Simulation summary

crystal, symmetry, theory, mass density [g/cm3], decomposition energy ΔE_d (compound minus competing phases) [meV atom⁻¹]
monoclinic lithium cobalt silicate, #8, r2SCAN+U, 3.35, 31